First-principles data

We ran DFT (r2SCAN) on Zr4AuInN2 (P-6m2) and found that its cell volume V (Z = 1) is 136.1 Å³.
We ran DFT (PBEsol) on orthorhombic Ti₆ZrHfGe₄ (Amm2) (remark: doubtful: it relaxed to a cell whose proportions differ from the given one's by over 8%) and found that its volume of the unit cell is 398.7 Å³, its number of formula units Z is 2 and its volume per atom is 16.61 Å³.
We ran hybrid DFT (HSE06) on tetragonal SmOBr (P4/nmm) (remark: doubtful: it relaxed to a cell whose proportions differ from the given one's by over 8%) and found that its unit-cell volume (Z = 2) is 138.4 Å³.
When monoclinic NiPtGeSi (Pm) is calculated with DFT (PBE), the conventional cell volume is 116.7 Å³, the number of atoms in the cell is 8 and the volume per atom is 14.59 Å³.
We ran DFT (r2SCAN) on RaLaZnRuO6 (Cm) and found that its cell volume V is 262.2 Å³ and its number of formula units Z is 2.
When cubic RuTe₂ is calculated with PET-OMAD-S (machine-learned potential), the volume of the unit cell (12 atoms) is 261.7 Å³ and the volume per atom is 21.81 Å³.
When orthorhombic CrOBr (Pmmn) is calculated with r2SCAN+rVV10, the cell volume V (6 atoms) is 103.9 Å³.
We ran DFT (r2SCAN) on TmRhAl (Pnma) and found that its volume of the unit cell is 220.3 Å³, its number of formula units Z is 4 and its volume per atom is 18.36 Å³.
When tetragonal Cu₂ScLaO₂Te₂ (P4mm) is calculated with hybrid DFT (HSE06), the unit cell volume (8 atoms) is 150.2 Å³.
We ran MACE-MPA-0 (machine-learned potential) on hexagonal AlMg₃B₈ (P6/mmm) and found that its conventional cell volume (12 atoms) is 109.2 Å³.
We ran DFT (r2SCAN) on orthorhombic Al₈P₇As (Fmm2) and found that its volume of the unit cell is 1329 Å³ and its number of formula units Z is 4.
We ran HSEsol on KSbSe2 (P-1) and found that its cell volume V (Z = 4) is 481.8 Å³.
When tetragonal Al₂Sc₃N₅ (I4/mmm) is calculated with DFT (PBE), the unit cell volume is 209.7 Å³ and the number of formula units Z is 2.
When orthorhombic ordered TlCl₀.₅Br₀.₅ (Amm2) is calculated with DFT (PBE), the unit cell volume (8 atoms) is 281.2 Å³.
We ran HSE06+D3 on trigonal W₂ZrO₈ (P-3m1) and found that its cell volume (Z = 1) is 185.5 Å³.
We ran hybrid DFT (HSE06) on triclinic K₁₆B₈O₂₁ (P1) and found that its conventional cell volume (45 atoms) is 699.8 Å³ and its volume per atom is 15.55 Å³.
We ran DFT (r2SCAN) on β-Sr₂GeN₂ and found that its unit cell volume is 752.0 Å³ and its number of atoms in the cell is 40.
We ran DFT (PBEsol) on Li2CuSb (F-43m) and found that its volume of the unit cell is 244.6 Å³ and its number of formula units Z is 4.
When cubic GaOsSc₂ (Fm-3m) is calculated with DFT (r2SCAN), the unit-cell volume (16 atoms) is 277.1 Å³ and the volume per atom is 17.32 Å³.
We ran PBE0 on tetragonal Nb₅Ge₃ and found that its cell volume V is 527.0 Å³ and its number of atoms in the cell is 32.
We ran EAM (force field) on CoNiCu (P3m1) and found that its volume of the unit cell (Z = 1) is 33.78 Å³ and its volume per atom is 11.26 Å³.
When Ag3TeSe4 (C2/m) is calculated with DFT (r2SCAN), the unit cell volume is 359.4 Å³, the number of atoms in the cell is 16 and the volume per atom is 22.46 Å³.
When trigonal VYSe₄ (P3m1) is calculated with PBE+D3(BJ) (remark: doubtful), the cell volume (Z = 1) is 136.2 Å³.
When monoclinic Ga₂Al₃InN₆ (Pm) is calculated with TPSS, the cell volume V is 140.4 Å³ and the number of formula units Z is 1.